DFT results

Calculations on GdAgTe2 (#113) with r²SCAN+rVV10 yield a pressure coefficient of the band gap dE_g/dP of -32.9 meV/GPa, a calculated volumetric deformation potential of the energy gap of 1.48 eV, a calculated direct-gap volume deformation potential a_V of 1.44 eV, a normalized volume derivative of the magnetic moment, (V/M)(dM/dV) of 0.00 and a bulk modulus of 44.9 GPa.
Calculations on CaAl2Ge2O8 (#147) with r²SCAN yield a pressure coefficient of the band gap dE_g/dP of 37.7 meV/GPa, a calculated volumetric deformation potential of the energy gap of -3.76 eV, a calculated direct-gap volume deformation potential a_V of -3.79 eV and a bulk modulus of 99.7 GPa.